Calculated properties

crystal, symmetry, theory, "calculated band gap, with any spin-orbit shift, less the depth of the self-trapped electron's level [eV]"
Ba2TiO4, P21/c, "derived from HSE06, and from the study of self-trapping (r2SCAN, with the carrier's self-interaction removed), with any spin-orbit correction", 3.75